DFT results

Task: estimate the r²SCAN+rVV10 result for the (111) facet of InSb3O6 (Ia-3) (remark: perhaps lowered by a distortion).
Answer: surface energy σ 0.1 J m-2

Q: What does HSE06 give for chromium metaphosphate (P-6c2)?
A: The theoretical E_g^dir is 5.56 eV.